ZnMgO2 [P3m1, No. 156] was studied in r²SCAN, where its m_e* in the ab plane equals 0.29 m0 and its electron effective mass along c equals 0.31 m0.